Calculated properties

## hexagonal Co$_{6}$BGe$_{2}$ (P-62m)
r2SCAN meta-GGA results
remark: doubtful
unit cell volume (9 atoms): 96.24 Å³
volume per atom: 10.69 Å³

## Na2AlGaP2H2 (Cm)
r2SCAN meta-GGA results
unit cell volume (32 atoms): 547.9 Å³

## cubic Cs$_{2}$NaPbF$_{6}$ (Fm-3m)
r2SCAN meta-GGA results
cell volume V (40 atoms): 755.6 Å³
volume per atom: 18.89 Å³

## cubic Laves phase HfZn$_{2}$
RPBE results
volume of the conventional unit cell: 409.4 Å³
number of atoms in the cell: 24
volume per atom: 17.06 Å³

## cubic PuS (Pm-3m)
DFT-LDA results
volume of the conventional unit cell (Z = 1): 36.71 Å³

## hexagonal La$_{2}$LuScO$_{6}$ (P-6m2)
DFT-LDA results
cell volume: 149.1 Å³
number of atoms in the cell: 10

## trigonal PbHg$_{5}$SeTe$_{5}$ (P3m1)
MACE-MPA-0 (machine-learned potential) results
volume of the unit cell: 454.9 Å³
number of formula units Z: 1

## orthorhombic TaNb$_{3}$As$_{2}$P$_{2}$ (Pmm2)
r2SCAN meta-GGA results
conventional cell volume: 133.7 Å³
number of formula units Z: 1
volume per atom: 16.71 Å³

## VNi2P2 (P-3m1)
r2SCAN meta-GGA results
unit cell volume (5 atoms): 64.00 Å³

## orthorhombic Pt$_{5}$Cu (Cmmm)
EAM (force field) results
unit cell volume (Z = 2): 171.6 Å³
volume per atom: 14.30 Å³

## rhombohedral Ta$_{2}$IrCo$_{3}$ (R-3m)
HISS results
remark: doubtful: the cells may be in different spin or electronic states, so their differences needn't come from the stated change
conventional cell volume (hexagonal axes, 18 atoms): 255.0 Å³

## tetragonal Sn$_{8}$GeSi (I-4)
GFN1-xTB (tight binding) results
unit cell volume: 627.9 Å³
number of atoms in the cell: 20
volume per atom: 31.39 Å³

## SrCd4 (I4/mmm)
r2SCAN meta-GGA results
volume of the unit cell: 266.7 Å³
number of atoms in the cell: 10

## monoclinic Ta$_{2}$Se$_{9}$ (C2/c)
r2SCAN+rVV10 results
conventional cell volume: 1135 Å³
number of formula units Z: 4

## orthorhombic VMoN$_{2}$ (Pnnm)
PET-MAD-S 1.6 (machine-learned potential) results
volume of the conventional unit cell: 75.13 Å³
number of formula units Z: 2
volume per atom: 9.391 Å³

## hexagonal Ta$_{5}$Ti (P-6m2)
r2SCAN meta-GGA results
unit cell volume: 109.1 Å³
number of formula units Z: 1

## tetragonal CaGa$_{2}$SiP$_{4}$ (I-42m)
r2SCAN meta-GGA results
volume of the unit cell (16 atoms): 353.0 Å³
volume per atom: 22.06 Å³

## monoclinic Ti$_{9}$In$_{3}$O$_{2}$ (C2/m)
r2SCAN meta-GGA results
unit cell volume: 439.0 Å³
number of formula units Z: 2

## hexagonal InN
MACE-MPA-0 (machine-learned potential) results
cell volume (Z = 2): 64.68 Å³
volume per atom: 16.17 Å³

## tetragonal CaCo$_{2}$BP (I4mm)
HSE06 hybrid DFT results
cell volume (Z = 2): 133.0 Å³

## orthorhombic CoO (Cmc2$_{1}$)
GGA-PBEsol results
conventional cell volume (Z = 4): 83.81 Å³

## tetragonal AgTlSiSe$_{4}$ (I-4)
GGA-PBEsol results
conventional cell volume (Z = 2): 353.1 Å³

## hexagonal Ta$_{2}$NbN$_{3}$ (P-62m)
PET-OMat-S (machine-learned potential) results
unit cell volume (Z = 1): 69.53 Å³
volume per atom: 11.59 Å³

## tetragonal Na$_{4}$MnN$_{2}$S (P4/mmm)
MACE-MPA-0 (machine-learned potential) results
cell volume (8 atoms): 135.1 Å³